DFT results

Formula; Symmetry; Theory; Result
Nb2CN; P4/mmm; GGA-PBEsol; unit cell volume (Z = 1) 42.97 Å³
YBi7Mo4O24; P1; r²SCAN; unit cell volume (36 atoms) 501.8 Å³
ScHf2TaC4; P2/m; BEEF-vdW; "unit cell volume 97.00 Å³; number of atoms in the cell 8"
Mg2SSe; Cm; vdW-DF-C09; "unit cell volume (24 atoms) 595.7 Å³; volume per atom 24.82 Å³"
Ba3S2Se; P-3m1; r²SCAN; unit cell volume (6 atoms) 205.5 Å³
Ce2RuAlO6; I4/m; MACE-MPA-0 (machine-learned potential); "unit cell volume 231.3 Å³; number of atoms in the cell 20"
MgCdAl4O8; F-43m; PBEsol+D4; unit cell volume (56 atoms) 555.6 Å³
BeCd2SeTe2; Imm2; GGA-PBEsol; "unit cell volume 333.4 Å³; number of atoms in the cell 12; volume per atom 27.78 Å³"